compound	symmetry	system	method	theoretical band-gap energy [eV]
SnPbTe2	P-1, triclinic	ordered C2/m structure	HSE06	0.62